{"formula": "Nb2ZrBa3O9", "sg": "No. 194", "case": "start: r²SCAN", "xc": "GW (G0W0 from r2SCAN)", "calculated band gap E_g [eV]": 1.4}
{"formula": "NbRhSn", "sg": "F-43m", "xc": "DFT-LDA", "calculated band gap E_g [eV]": 0.6}
{"formula": "C7H14ClNS2Sn", "sg": "No. 2", "xc": "r2SCAN+rVV10", "calculated band gap E_g [eV]": 3.7}
{"formula": "SnAl3Pt4Y2", "sg": "No. 115", "xc": "r2SCAN meta-GGA", "calculated band gap E_g [eV]": 0.0}
{"formula": "La3YIn4S12", "sg": "Pm", "xc": "r2SCAN meta-GGA", "calculated band gap E_g [eV]": 2.0}
{"formula": "LaCs3F6", "sg": "No. 12", "xc": "DD-r2SCANH with spin-orbit coupling", "calculated band gap E_g [eV]": 10.7}
{"formula": "rubidium monofluorophosphate", "sg": "No. 62", "xc": "HSE06 hybrid DFT", "calculated band gap E_g [eV]": 6.2}
{"formula": "Bi8Pd3Pt(0001)", "sg": "No. 148", "case": "7.8-Å-thick slab", "xc": "HSE06 hybrid DFT", "calculated band gap E_g [eV]": 0.0}